Calculated properties

WSTe (R3m); MACE-MPA-0+D3(BJ) (machine-learned potential); unit cell volume (hexagonal axes, Z = 3): 191.1 Å³
TaNbC2 (P-6m2); PET-OMat-S (machine-learned potential); volume of the unit cell: 46.73 Å³; number of atoms in the cell: 4
CaRh5 (P6/mmm); BEEF-vdW; cell volume V: 105.0 Å³; number of atoms in the cell: 6; volume per atom: 17.50 Å³
Ti4PbC3 (P63/mmc); r2SCAN; volume of the unit cell: 205.0 Å³; number of atoms in the cell: 16
Zr2CuGe4 (Amm2); r2SCAN+rVV10; cell volume V: 242.8 Å³; number of formula units Z: 2
SrCa3Al4O10 (P1); rigid-ion Morse (force field); volume of the conventional unit cell: 208.0 Å³; number of atoms in the cell: 18
Sc2Ga3N5 (Pmn21); r2SCAN; unit cell volume: 232.2 Å³; number of formula units Z: 2; volume per atom: 11.61 Å³
Li2CaBeF6 (F222); r2SCAN0; unit-cell volume (Z = 4): 446.4 Å³
Sc4Ni2RhZn (R-3m); r2SCAN; cell volume (hexagonal axes, 24 atoms): 397.7 Å³; volume per atom: 16.57 Å³
epsilon-gallium telluride; PBE+D3(BJ); cell volume (8 atoms): 238.4 Å³; volume per atom: 29.80 Å³
syngenite K2Ca(SO4)2·H2O; r2SCAN; cell volume: 419.2 Å³; number of formula units Z: 2
Y3AuZn2 (P4/mmm); r2SCAN; unit cell volume: 136.4 Å³; number of formula units Z: 1; volume per atom: 22.73 Å³
Mn2IrPt (P4/mmm); PBE; unit cell volume (Z = 1): 55.88 Å³
Y2Ni2Sn (Immm); PBEsol; unit cell volume (Z = 2): 192.8 Å³
rutile zinc fluoride (P42/mnm); PBE; unit cell volume (Z = 2): 72.82 Å³
AlBiTe2 (C2/c); optB88-vdW; volume of the conventional unit cell: 521.8 Å³; number of formula units Z: 4; volume per atom: 32.62 Å³
TmB12C2 (Imma); r2SCAN; unit cell volume (Z = 4): 447.0 Å³
Pb5SeTe4 (C2/m); HSE06; cell volume: 669.8 Å³; number of formula units Z: 2; volume per atom: 33.49 Å³
SiO2 (P6222); MACE-MPA-0 (machine-learned potential); volume of the conventional unit cell: 125.9 Å³; number of atoms in the cell: 9; volume per atom: 13.98 Å³
Mn2Ir4GaAl (P4/mmm); PBEsol; cell volume V (8 atoms): 108.1 Å³
AuCu3-type YSn3; MACE-MPA-0 (machine-learned potential); unit cell volume (Z = 1): 105.4 Å³
Ti3Re2In2 (I4/mmm); r2SCAN; cell volume (14 atoms): 249.9 Å³
SrZrIrAl (F-43m); HSEsol; unit cell volume (16 atoms): 300.6 Å³
Zn4SbPN6 (Cm); PBEsol; unit-cell volume: 277.9 Å³; number of atoms in the cell: 24; volume per atom: 11.58 Å³
CdHgS2 (R3m); Stillinger-Weber (force field); unit cell volume (hexagonal axes): 299.8 Å³; number of atoms in the cell: 12
gallium arsenide; Tersoff (force field); unit-cell volume (8 atoms): 180.6 Å³
BaCaZn2Ge2 (P-3m1); PBEsol; cell volume: 141.0 Å³; number of formula units Z: 1; volume per atom: 23.51 Å³
MgSn2ZnTe4 (P2/m); PET-MAD-S 1.6 (machine-learned potential); volume of the conventional unit cell (8 atoms): 228.2 Å³
YRh4B4 (P42/nmc); PBE; cell volume V (18 atoms): 211.7 Å³
TeAsCl (P63mc); rVV10; unit cell volume: 165.8 Å³; number of atoms in the cell: 6
InW3 (Fm-3m); PBEsol; unit cell volume (Z = 4): 266.1 Å³; volume per atom: 16.63 Å³
InAl5PSb5 (P3m1); r2SCAN; volume of the unit cell: 345.8 Å³; number of atoms in the cell: 12